crystal & space group & functional & density [g cm⁻³] & E_hull (compound itself excluded from the hull) [meV/atom] & crystal binding energy relative to isolated atoms [eV per atom] & density of states at the Fermi energy [per eV per atom] \\
\hline
WMoAl₂B₂ & No. 38 & r²SCAN & 8.52 & -3 & 5.93 & 0.20 \\